Calculated properties

As measured, NiMn (CuAu (L1_0) type, P4/mmm) has an ordered moment of 4 μB (for Mn, 77 K, neutron diffraction). When NiMn (#123) is calculated with r2SCAN+D4, the Mn spin moment is 3.77 μ_B and the Ni spin moment is 1.01 μ_B.